tetragonal Cu<sub>4</sub>TlSe<sub>3</sub> (space group P4/mmm) / DFT-r2SCAN / interband ε2 (3 eV): 7.9 / interband ε2 (5 eV): 5.7
Sc2TaWC4 (space group P2/m) / DFT-r2SCAN / interband ε2 (0.5 eV): 15 / interband ε2 (0.75 eV): 12 / interband ε2 (1 eV): 9.4 / interband ε2 (1.25 eV): 9.6 / interband ε2 (1.5 eV): 11 / interband ε2 (2 eV): 17
rhombohedral Pd<sub>3</sub>Na<sub>2</sub>Si (space group R-3m) / DFT-r2SCAN / interband ε2 (0.5 eV): 22 / interband ε2 (0.75 eV): 21 / interband ε2 (1 eV): 14 / interband ε2 (1.25 eV): 12 / interband ε2 (1.5 eV): 14 / interband ε2 (2 eV): 14
tetragonal Ga<sub>2</sub>Ir<sub>2</sub>Sr (space group P4/nmm) / DFT-r2SCAN / interband ε2 (3 eV): 12 / interband ε2 (5 eV): 5.2
tetragonal AlMoHf<sub>2</sub> (space group P4/mmm) / DFT-r2SCAN / interband ε2 (3 eV): 25 / interband ε2 (5 eV): 9.4
tetragonal ZnCo<sub>2</sub>Nb<sub>2</sub> (space group P4/mbm) / DFT-r2SCAN / interband ε2 (0.5 eV): 72 / interband ε2 (0.75 eV): 46 / interband ε2 (1 eV): 36 / interband ε2 (1.25 eV): 34 / interband ε2 (1.5 eV): 29 / interband ε2 (2 eV): 31
1T-VS<sub>2</sub> / r2SCAN+rVV10 / interband ε2 (3 eV): 5.5 / interband ε2 (5 eV): 9.9
tetragonal Al<sub>4</sub>IrLaSi<sub>2</sub> (space group P4/mmm) / DFT-r2SCAN / interband ε2 (0.5 eV): 35 / interband ε2 (0.75 eV): 27 / interband ε2 (1 eV): 26 / interband ε2 (1.25 eV): 29 / interband ε2 (1.5 eV): 25 / interband ε2 (2 eV): 24
cubic GaCuPdZr (space group F-43m) / DFT-r2SCAN / interband ε2 (3 eV): 11 / interband ε2 (5 eV): 15
trigonal SnIn<sub>6</sub>Ca<sub>2</sub> (space group P-3m1) / DFT-r2SCAN / interband ε2 (3 eV): 12 / interband ε2 (5 eV): 3.4
tetragonal Zn<sub>4</sub>ZrSc<sub>5</sub> (space group P4/mmm) / DFT-r2SCAN / interband ε2 (0.5 eV): 56 / interband ε2 (0.75 eV): 20 / interband ε2 (1 eV): 21 / interband ε2 (1.25 eV): 17 / interband ε2 (1.5 eV): 16 / interband ε2 (2 eV): 16
cubic AuBa (space group Pm-3m) / DFT-r2SCAN / interband ε2 (3 eV): 1.5 / interband ε2 (5 eV): 5.6